Computed values

| crystal | space group | case | functional | remark | result |
|---|---|---|---|---|---|
| SrMn2F6(010) slab | C2/m | 4.1 Å film | DFT-PBEsol | not the ground state | surface IP 4.77 eV |
| Ca2NiAs2 | Cmc21 | - | DFT-r2SCAN | - | ρ × λ (worst axis) 813 ×10⁻¹⁶ Ω m² |
| Zr2PdZn2 | P4/mbm | - | DFT-r2SCAN | - | mean atomic volume 17.7 Å3/atom |
| SrRuO3(001) slab | Pnma | top layer 2 O, then O | DFT-r2SCAN | - | azimuthally averaged tensile surface stress -0.1 N/m |